First-principles data

film of LaZn(111) on Cu(111), lattice match 4
functional: r²SCAN+rVV10
interfacial work of separation: 2.72 J/m^2
smallest cross-interface atomic separation: 2.46 Å
work function difference (LaZn minus Cu): -1.24 eV

PdCu (space group C2/m)
functional: r²SCAN+D3(BJ)
electronic DOS in a window of about ±0.2 eV centered on the Fermi energy: 0.452 states/eV per atom
⟨v<sub>F</sub>⟩: 4.968 10⁵ m/s

Cs2NaDyCl6 (space group Fm-3m)
functional: HSE06 hybrid DFT
remark: 4f levels left out
computed min. direct gap: 6.60 eV

SiO<sub>2</sub>(001) (P4<sub>1</sub>2<sub>1</sub>2)/Ba<sub>2</sub>ZnSb<sub>2</sub>(010)
functional: r²SCAN+rVV10 with HSE06 band edges
hole barrier from SiO<sub>2</sub> into Ba<sub>2</sub>ZnSb<sub>2</sub>: -5.20 eV
electron barrier from Ba<sub>2</sub>ZnSb<sub>2</sub> into SiO<sub>2</sub>: 1.74 eV

MnNi3 (space group Pmmm)
functional: r2SCAN meta-GGA
ε<sub>2</sub>^inter(0.5 eV): 23
ε<sub>2</sub>^inter(0.75 eV): 27
ε<sub>2</sub>^inter(1 eV): 33
ε<sub>2</sub>^inter(1.25 eV): 31
ε<sub>2</sub>^inter(1.5 eV): 27
ε<sub>2</sub>^inter(2 eV): 23

film of Ba<sub>2</sub>ZrO<sub>4</sub>(001) on CdSiAs<sub>2</sub>(101)
functional: r²SCAN+rVV10
interfacial work of separation: 0.493 J/m^2
smallest cross-interface atomic separation: 2.15 Å
interface dipole potential: -1.32 eV

CaLaSn (space group I4/mmm)
functional: r2SCAN meta-GGA
number of electrons outside the atoms per formula unit: 0.30

PbFe2V2O8F2 (space group C2/m)
functional: r²SCAN+U
magnetic moment per atom: 0.0 μB per atom

Sb<sub>11</sub>S<sub>18</sub> (space group P1)
functional: r²SCAN+rVV10
elastic modulus c<sub>44</sub>: 10.0 GPa
elastic modulus c<sub>55</sub>: 16.9 GPa
elastic modulus c<sub>66</sub>: 15.6 GPa
elastic modulus c<sub>14</sub>: -1.0 GPa
elastic modulus c<sub>15</sub>: 7.4 GPa
elastic modulus c<sub>16</sub>: 3.3 GPa

RbTc<sub>2</sub>F<sub>11</sub> (space group Ibam)
functional: r2SCAN meta-GGA
E<sub>hull</sub>: 0.0 meV atom⁻¹
E<sub>coh</sub> per atom: 4.10 eV per atom
density: 3.25 g/cc

TiFePd14 (space group P4/mmm)
functional: r2SCAN meta-GGA
product of resistivity and electron mean free path along the least favourable axis: 14.1 ×10⁻¹⁶ Ω m²
degree of spin polarization of the current: 4 %

CdHg<sub>6</sub>ZnS<sub>8</sub> (space group P-42m), Zn<sub>Hg</sub><sup>0</sup> (site 3 of 3), cell size N<sub>atoms</sub> = 32
functional: r2SCAN meta-GGA
computed widest gap in the density of states around E<sub>F</sub>: 0.380 eV
computed occupied-unoccupied gap: 0.380 eV

Al2GeTe (space group I-42d)
functional: optPBE-vdW
remark: doubtful
average electron effective mass: 0.14 m0

Ca<sub>2</sub>Rh (space group Fm-3m)
functional: r2SCAN meta-GGA
T<sub>vis</sub> of a 10 nm film: 35 %
absorptive part ε<sub>2</sub> of the interband dielectric function averaged from 800 to 2500 nm: 10

Li<sub>4</sub>SrIn<sub>4</sub>Ge<sub>4</sub> (space group P-3m1)
functional: r2SCAN meta-GGA
density: 5.03 g/cc
formation energy with respect to competing phases: 52 meV atom⁻¹
E<sub>coh</sub> per atom: 2.92 eV per atom
DOS(E<sub>F</sub>): 0.10 per eV per atom

Sr<sub>2</sub>SeCl<sub>2</sub> (space group R-3m)
functional: r²SCAN+rVV10
distance between the nearest strontium and chlorine atoms: 2.89 Å
distance between the nearest strontium and selenium atoms: 3.13 Å